Calculated properties

crystal & space group & case & method & vacuum work function [eV] \\
\hline
WMoNiB$_{2}$ & Imm2, No. 44 & (001)-oriented surface, NiB$_{2}$ termination above Mo & DFT (r2SCAN) & 5.17 \\